Within GGA-PBEsol, NiGeO$_3$ (space group No. 161) (fixed NiSnO$_3$ cell) is found to have a lowest zone-centre optic mode frequency (negative when imaginary) of 136.3 cm⁻¹.
Sr$_4$Au$_3$Ge (space group No. 25) was studied in r²SCAN, where its mean Bader charge on strontium atoms equals 1.35 e, its mean Bader charge on gold atoms equals -1.34 e and its mean Bader charge on germanium atoms equals -1.38 e.
Within HSE06 + SOC, n-type conduction in chopinite Mg$_3$(PO$_4$)$_2$ is found to have a thermoelectric power at 900 K and a carrier density of 1e+18 cm⁻³ of -540 μV/K, a thermoelectric power at 900 K and a carrier density of 1e+19 cm⁻³ of -343 μV/K and a thermoelectric power at 900 K and a carrier density of 1e+20 cm⁻³ of -161 μV/K.
Pd(SeO$_3$)$_2$ (space group No. 14) was studied in r²SCAN, where its clamped-ion dielectric permittivity ε(∞) equals 5.50, its ionic contribution to the dielectric constant equals 3.51, its refractive index (RI) equals 2.35, its linear birefringence equals 0.303, its optical reflectivity at photon energies below E$_g$ equals 0.162 and its electronic part of the polarisability (α$_{el}$) equals 18.6 Å³ per formula unit.
Within r2SCAN+U shifted to the HSE06 gap, Tl3Ni2PaO6 (space group C2/m) is found to have a static refractive index n(0) of 2.87, a clamped-ion dielectric permittivity ε(∞) of 8.22, a refractive index at a wavelength of 589 nm of 3.66, a Δn(λ → ∞) of 0.332, a refractive-index anisotropy at 589 nm of 1.025 and a direct absorption edge (α = 1 μm⁻¹) of 1.77 eV.
Within r2SCAN+rVV10, Cs2PoSe (space group Pnma) is found to have an EFG V$_{zz}$ (Se) of -23.9 ×10²¹ V/m² and an EFG asymmetry parameter η at the Se site of 0.65.
Within GGA-PBEsol, Hf$_2$Mn (space group No. 139) (fixed Ta$_2$Mn cell) is found to have a lowest zone-centre optic mode frequency (negative when imaginary) of 111.1 cm⁻¹.
Hg$_3$Se$_2$Te (space group No. 156) was studied in GGA-PBEsol, where its lowest zone-centre optic mode frequency (negative when imaginary) equals 18.78 cm⁻¹.
Sr$_2$SnO(PO$_4$)$_2$ (space group No. 15) (T = 300 K) was studied in r²SCAN, where its median mean free path of heat-carrying phonons equals 4.6 nm, its median group speed of heat-conducting phonon modes equals 2.3 km s⁻¹ and its median heat-carrier lifetime equals 2.2 ps.
CaCrO$_4$(100) [I4$_1$/amd] on top of CaZn$_2$P$_2$(0001) [P$\bar{3}$m1] was studied in r2SCAN+rVV10, where its interfacial work of separation equals 0.53 J m-2, its closest atomic contact across the interface equals 2.04 Å and its interfacial dipole energy equals 0.63 eV.
Zr$_5$Si$_2$Te (space group No. 140) was studied in r²SCAN, where its number of electrons in occupied 4d states per Zr atom equals 3.2, its Zr 4d-band center vs. E$_F$ (occupied states) equals -1.68 eV, its number of electrons in occupied 3p states per Si atom equals 2.9, its Si 3p-band center vs. E$_F$ (occupied states) equals -2.90 eV, its number of electrons in occupied 5s states per Te atom equals 1.6 and its Te 5s-band center vs. E$_F$ (occupied states) equals -12.90 eV.
the β-YF3-structured YF$_3$(111)/Rh(111) interface was studied in r2SCAN+rVV10 (remark: this method failed a lab check: a work of adhesion's change between two substrates), where its interfacial work of separation equals 0.710 J m-2, its W$_{ad}$ (capped at 2γ_metal) equals 0.711 J m-2 and its Young's contact angle equals 137 deg.
Within HSE06 + SOC, MgAs$_4$ (space group No. 92) is found to have an intrinsic carrier concentration at 900 K of 3.4e+16 cm⁻³.
RbTlIn6Ga4O16 (space group P2/m) was studied in HSE, where its calculated band-gap energy equals 2.49 eV.
Within r2SCAN+U, TlCaCrF$_6$ (space group No. 74) is found to have a number of electrons in occupied 6s states per Tl atom of 1.9, a normalized first moment of the occupied Tl 6s projected density of states about the VBM of -2.45 eV, a number of electrons in occupied 6p states per Tl atom of 0.4, a normalized first moment of the occupied Tl 6p projected density of states about the VBM of -3.59 eV, a number of electrons in occupied 3d states per Cr atom of 3.9 and a normalized first moment of the occupied Cr 3d projected density of states about the VBM of -2.36 eV.
EuTl$_3$ (space group No. 194) was studied in r²SCAN, where its number of electrons in occupied 6p states per Tl atom equals 1.7 and its Tl 6p-band center vs. E$_F$ (occupied states) equals -2.56 eV.
Within r²SCAN, Ge$_2$Ru$_3$O$_{10}$ (space group No. 113) is found to have a B$_0$ of 256 GPa.
Within r²SCAN, CsNaZn$_2$As$_2$ (space group No. 99) is found to have a hole effective mass (harmonic mean over directions) of 0.421 mₑ.
Within r2SCAN+rVV10, Te (space group No. 186) is found to have an electron affinity of the monolayer of 4.37 eV, a geometric thickness of one layer (without vdW radii) of 3.62 Å, a layer strain upon isolation from the bulk of -0.2 %, a layer-to-layer distance in the crystal of 6.60 Å and a d$_{min}$ (interlayer, atom to atom) of 3.80 Å.
Ni4AuGa (space group C2/m) was studied in r2SCAN + SOC, where its Au orbital moment for magnetization along the b axis equals 0.016 μB.
ZrNb$_2$C$_3$ (space group No. 71) was studied in r²SCAN, where its crystal elongation from the Wulff construction equals 1.01, its particle flatness (Wulff model) equals 1, its Wulff-shape surface energy Σγ_hkl A$_{hkl}$/ΣA_hkl equals 1.60 J m-2, its formation energy of a 5-nanometer particle equals -0.591 eV/atom and its sphericity of the Wulff shape equals 0.81.
Within rMS-RPBEl, BaMg$_2$PtAu (space group No. 107) is found to have a DOS within ~0.2 eV of E$_F$ of 0.423 states/eV per atom.
Within r2SCAN+rVV10, KYbBi (space group No. 129) is found to have a shortest Yb–Bi bond length of 3.19 Å and a shortest K–Bi bond length of 3.58 Å.
LaAgZn$_{11}$ (space group No. 12) was studied in r²SCAN, where its shortest Zn–Zn distance equals 2.56 Å, its shortest Ag–Zn bond length equals 2.58 Å and its shortest La–Zn bond length equals 3.22 Å.
Within r2SCAN + SOC, electrons in SrB4O6F2 (space group P-1) is found to have a thermoelectric power at room temperature and a carrier density of 1e+18 cm⁻³ of -438 μV/K, a thermoelectric power at room temperature and a carrier density of 1e+19 cm⁻³ of -245 μV/K and a thermoelectric power at room temperature and a carrier density of 1e+20 cm⁻³ of -86 μV/K.
Within DFT-LDA, the (110) surface of Ru4Ni (space group Immm) (8.6 Å film) is found to have a DOS within ~0.2 eV of E$_F$ of 1.430 states/eV per atom.
Within PBEsol+DMFT at 600 K with a fixed double counting, paramagnetic, CrNi$_8$Si$_2$ (space group No. 71) (double counting: fixed, bands: pbesol, kelvin: 600) is found to have a paramagnetic DMFT band gap of 0.0 eV, a largest long-lived local moment along one axis in paramagnetic DMFT of 2.03 μB and a largest unscreened (instantaneous) local moment along one axis within DMFT of 2.78 μB.
CaMg$_9$Ga$_3$ (space group No. 12) was studied in r²SCAN, where its width of the hyperbolic frequency range equals 0.00 eV and its average interband contribution to Im(ε) in the 800–2500 nm range equals 67.
Within HSE06 + SOC, n-type conduction in CdSe (space group No. 160) is found to have a (PF/τ)_max (300 K) of 1.3 ×10¹⁰ W/(m K² s), a (PF/τ)_max (600 K) of 3.7 ×10¹⁰ W/(m K² s) and a (PF/τ)_max (900 K) of 6.6 ×10¹⁰ W/(m K² s).
La$_2$YAs$_3$ (space group No. 164) was studied in r2SCAN+rVV10, where its Fermi-level DOS projected onto La 5d orbitals (per eV per La atom) equals 0.039, its Fermi-level DOS projected onto La 4f orbitals (per eV per La atom) equals 0.013, its Fermi-level DOS projected onto Y 4d orbitals (per eV per Y atom) equals 0.032, its Fermi-level DOS projected onto As 4s orbitals (per eV per As atom) equals 0.00 and its Fermi-level DOS projected onto As 4p orbitals (per eV per As atom) equals 0.049.
TiZn$_2$Si (space group No. 123) ((001)-plane biaxial strain: -1%) was studied in GGA-PBEsol, where its lowest zone-centre optic mode frequency (negative when imaginary) equals 159.7 cm⁻¹.
Within r²SCAN, CrSi2 (space group Fddd) is found to have a maximum polar-mode LO frequency ω$_{LO}$ of 517 cm⁻¹.